Calculated properties

- HgMg₃Te₄ (Pmm2): PBEsol unit cell volume 268.8 Å³, number of formula units Z 1
- CaFeO3 (P21/c): HSE06 conventional cell volume (20 atoms) 211.8 Å³
- Sr4MgV3O12 (I4/mmm): r2SCAN+U unit cell volume 462.0 Å³, number of formula units Z 2, volume per atom 11.55 Å³
- SrHf₁₅O₃₁ (P1): r²SCAN conventional cell volume 564.5 Å³, number of formula units Z 1, volume per atom 12.01 Å³
- NiGeO₃ (R3̄): PBEsol cell volume (hexagonal axes) 286.8 Å³, number of formula units Z 6
- RbK₂O(NO₂) (I4cm): r²SCAN cell volume (Z = 4) 569.5 Å³
- CdO (cadmium oxide) (P6₃/mmc): PET-OMat-S (machine-learned potential) volume of the conventional unit cell (Z = 2) 64.30 Å³
- Pd₂ZrGa (Fm3̄m): vdW-DF3-opt2 volume of the unit cell 263.8 Å³, number of atoms in the cell 16